Computed values

At the HSE06 with spin–orbit coupling level, HgGa4As4S (R3m) shows a σa/τ (undoped, 600 K) of 0.00013 ×10¹⁸ per Ω m s, a σa/τ (undoped, 900 K) of 0.0066 ×10¹⁸ per Ω m s, an undoped electrical conductivity over relaxation time along the c axis at 600 K of 0.00012 ×10¹⁸ per Ω m s and an undoped electrical conductivity over relaxation time along the c axis at 900 K of 0.0062 ×10¹⁸ per Ω m s.
According to r2SCAN with spin–orbit coupling, vysotskite (PdS) (P42/m) (remark: The undoped crystal's own electrons and holes change the coefficient by 10 μV/K or more up to 10¹⁹ per cm³ at 300 K, up to 10²⁰ at 600 K and up to 10²¹ at 900 K, and the second set's often at heavier doping and lower temperature too. Those values, of which some even have their sign reversed, hang on the gap, and on giving electrons and holes the same relaxation time. r2SCAN usually makes a gap too narrow. HSE06 gives these bands a gap of 0.87 eV) has a σ/τ (undoped, 300 K) of 0.11 ×10¹⁸ per Ω m s, a σ/τ (undoped, 600 K) of 1.5 ×10¹⁸ per Ω m s and a σ/τ (undoped, 900 K) of 4.4 ×10¹⁸ per Ω m s.
At the r2SCAN with spin–orbit coupling level, AgCu3In4Te8 (silver copper indium telluride) (No. 1) (remark: The undoped crystal's own electrons and holes change the coefficient by 10 μV/K or more up to 10¹⁸ per cm³ at 600 K and up to 10¹⁹ at 900 K, and the second set's often at heavier doping and lower temperature too. Those values, of which some even have their sign reversed, hang on the gap, and on giving electrons and holes the same relaxation time. r2SCAN usually makes a gap too narrow. HSE06 gives these bands a gap of 0.75 eV) shows a conductivity-to-relaxation-time ratio (undoped, most conductive direction, 300 K) of 0.0031 ×10¹⁸ per Ω m s, a conductivity-to-relaxation-time ratio (undoped, most conductive direction, 600 K) of 0.14 ×10¹⁸ per Ω m s, a conductivity-to-relaxation-time ratio (undoped, most conductive direction, 900 K) of 0.61 ×10¹⁸ per Ω m s, a relaxation-time-normalized conductivity at 300 K (undoped, second-highest principal value) of 0.0031 ×10¹⁸ per Ω m s, a relaxation-time-normalized conductivity at 600 K (undoped, second-highest principal value) of 0.14 ×10¹⁸ per Ω m s and a relaxation-time-normalized conductivity at 900 K (undoped, second-highest principal value) of 0.60 ×10¹⁸ per Ω m s.
According to r2SCAN with spin–orbit coupling, SrInAlTe4 (strontium indium aluminum telluride) (No. 125) (remark: The undoped crystal's own electrons and holes change the coefficient by 10 μV/K or more up to 10¹⁸ per cm³ at 900 K, and the second set's often at heavier doping and lower temperature too. Those values hang on the gap, and on giving electrons and holes the same relaxation time. r2SCAN usually makes a gap too narrow. HSE06 gives these bands a gap of 1.27 eV) has a σa/τ (undoped, 600 K) of 0.00035 ×10¹⁸ per Ω m s, a σa/τ (undoped, 900 K) of 0.015 ×10¹⁸ per Ω m s, an undoped electrical conductivity over relaxation time along the c axis at 600 K of 0.00076 ×10¹⁸ per Ω m s and an undoped electrical conductivity over relaxation time along the c axis at 900 K of 0.033 ×10¹⁸ per Ω m s.
At the HSE06 with spin–orbit coupling level, Ba2GaSnAs (barium gallium tin arsenide) (No. 11) shows an undoped electrical conductivity over relaxation time along the third principal axis at 300 K of 0.013 ×10¹⁸ per Ω m s, an undoped electrical conductivity over relaxation time along the third principal axis at 600 K of 0.27 ×10¹⁸ per Ω m s and an undoped electrical conductivity over relaxation time along the third principal axis at 900 K of 0.85 ×10¹⁸ per Ω m s.